LDA predicts that MnTiSe3 (space group R3m, #160) (remark: not the ground state) has a net moment per formula unit of 4.62 μB.

r2SCAN+rVV10 gives Ta8W (space group I4/mmm) a net moment per formula unit of 0.00 μB.